Calculated properties

[r²SCAN+rVV10 and r²SCAN] ordered W0.75Mo0.25SeS (space group P-6m2): hole Frohlich coupling = 0.016, hole polaron binding = 0.59 meV, hole polaron mass = 0.79 m_e